We ran r2SCAN on Nb3Pt2Ru (Pmma, no. 51) and found that its volume per atom is 16 Å³/atom.
When CoMnO8P2 (P2_1/m, no. 11) is calculated with r2SCAN+U (remark: without LO-TO splitting), the top zone-centre optical mode is 1192 cm-1.
When CaPdSi (P21/c) is calculated with r2SCAN, the rate of change of the top mode's frequency with pressure is 3.3 cm-1/GPa, the Grüneisen parameter of the highest-frequency mode is 0.56, the minimum mode Grüneisen parameter for frequencies at or above 50 cm-1 is -0.6 and the bulk modulus B is 65 GPa.
We ran MACE-MPA-0 (machine-learned potential) on MnPbY (P6_3/mmc, no. 194) and found that its lowest zone-centre optic mode frequency (negative when imaginary) is 53.56 cm-1.
When BaRu2Ga2C (P4/mmm) is calculated with r2SCAN, the Im ε_inter at ħω = 0.5 eV is 25, the Im ε_inter at ħω = 0.75 eV is 23, the Im ε_inter at ħω = 1 eV is 27, the Im ε_inter at ħω = 1.25 eV is 29, the Im ε_inter at ħω = 1.5 eV is 20 and the Im ε_inter at ħω = 2 eV is 16.
We ran r2SCAN on MnP-type RhSb and found that its Re(ε) at 633 nm is 6.5 and its imaginary relative permittivity (2nk) at 633 nm is 22.
When GeRu2Y2 (C2/c, no. 15) is calculated with r2SCAN, the Ge 4p PDOS per atom integrated over occupied states is 2.9 and the centre of gravity of the occupied Ge 4p states with respect to the Fermi energy is -3.24 eV.
When Al substituting for Zn in AsInTeZn (R3m, no. 160) (at the chemical potential limit most favorable to the defect) is calculated with r2SCAN+rVV10 with HSE06 band edges, the defect formation energy of the +1 charge state for EF at the valence band edge is -0.40 eV and the defect formation energy of the 0 charge state for EF at the valence band edge is 0.61 eV.
We ran r2SCAN on CaIn4MgS8 (R3m, no. 160) (300 K) and found that its 50% quantile of the κL-weighted phonon frequency distribution for a 100 nm grain size is 38 cm-1 and its 90% quantile of the κL-weighted phonon frequency distribution for a 100 nm grain size is 127 cm-1.
When As2EuPt2 (P4/nmm, no. 129) is calculated with r2SCAN, the logarithmic volume derivative of the magnetic moment is 0.04 and the B is 119 GPa.
When a (100) slab of Rh2SnY (I4/mmm, no. 139) (slab thickness = 8.9 Å) is calculated with TM, the work function φ is 3.6 eV.
We ran Boltzmann equation in PET-MAD, on a structure that the potential relaxed and DFT didn't on O8Pt3Zn2 (P4_332, no. 212) (temperature: 300) and found that its mean lattice thermal conductivity κL at 300 K (BTE, machine learning potential) is 14.47 W/m·K, its lattice contribution to the thermal conductivity at 300 K, maximum over all directions (Boltzmann transport, machine-learnt potential) is 14.47 W/m·K, its LTC in the most thermally resistive direction at 300 K from the phonon Boltzmann equation with MLIP force constants is 14.47 W/m·K, its max/min LTC anisotropy at 300 K (MLIP-BTE) is 1.00, its MLIP-BTE average κ_lat at 300 K with no isotope scattering is 14.61 W/m·K and its MLIP-BTE average phonon linewidth normalized by frequency at 300 K is 0.74 %.